{"formula": "rhombohedral Zn3MnCr8Te16", "sg": "No. 160", "xc": "r2SCAN+rVV10", "Zn 3d orbital occupancy per atom": 10, "Zn 3d-band center vs. EF (occupied states) [eV]": -7.77, "Mn 3d orbital occupancy per atom": 5.4, "Mn 3d-band center vs. EF (occupied states) [eV]": -3.97, "Cr 3d orbital occupancy per atom": 4.8, "Cr 3d-band center vs. EF (occupied states) [eV]": -2.63}
{"formula": "Ba2ZnP2", "sg": "Cmc21", "xc": "r2SCAN+rVV10", "B/G": 1.75, "longitudinal sound velocity vL [km/s]": 3.94, "transverse speed of sound [km/s]": 2.24, "average sound velocity [km/s]": 2.49, "θ_Debye [K]": 240, "amorphous limit of the lattice thermal conductivity [W/(m·K)]": 0.49}
{"formula": "trigonal SrZrAu2Zn2", "sg": "No. 164", "xc": "PET-OMAD-S (machine-learned potential)", "remark": "without LO-TO splitting", "ω_max(Γ) [cm⁻¹]": 196}
{"formula": "trigonal CsScMnBr6 (11-20) surface", "sg": "No. 149", "case": "3.4 Å thick film", "xc": "HISS", "magnetic moment [Bohr magnetons per atom]": 0.56}